At the r2SCAN+rVV10 level, stolzite (PbWO$_4$) shows a total magnetic moment of 0.00 μB/formula unit.

At the DFT (PBE) level, EuNi2Ru2B4 (P42) shows a total magnetic moment of 6.76 μB/formula unit.